Computed values

Within r2SCAN+rVV10, Li₃MoO₅H [R3m] is found to have a net magnetic moment of 0.00 μB/formula unit. CdAg₅Ca [I4̄m2] was studied in PBEsol, where its net magnetic moment equals 0.00 μB/formula unit. Within r2SCAN, tau-AlMn (remark: other calculations of this phase find no net moment) is found to have a net magnetic moment of 2.71 μB/formula unit. Within r2SCAN, Pd₄Mn [I4/m] is found to have a net magnetic moment of 0.00 μB/formula unit.